Calculated properties

When GeCd2Zn3O6 in R3 is calculated with DFT-HSE06, the volume is 13.7 Å³ per atom.